We ran r²SCAN on Ag5Se2S (Imm2) and found that its mean Bader atomic volume of silver is 20.2 Å^3, its mean Bader atomic volume of selenium is 25.7 Å^3 and its mean Bader atomic volume of sulfur is 22.9 Å^3.
When TaNbRhIr (I-4m2) is calculated with r²SCAN, the mean Bader atomic volume of tantalum is 13.4 Å^3, the mean Bader atomic volume of niobium is 12.9 Å^3, the mean Bader atomic volume of rhodium is 16.8 Å^3 and the mean Bader atomic volume of iridium is 19.8 Å^3.